DFT results

| Formula | Symmetry | Theory | Result |
|---|---|---|---|
| Mg2Ni9O13 | C2/m | r2SCAN+U | C44 40.4 GPa; C55 67.7 GPa; C66 62.1 GPa; C15 -6.4 GPa; C25 0.5 GPa; C35 -15.5 GPa |
| ScNi₄In₈ | I4/mmm, tetragonal | DFT-r2SCAN | C11 170 GPa; C12 79.9 GPa; C13 61.1 GPa; C33 151 GPa; C44 33.2 GPa; C66 45.6 GPa |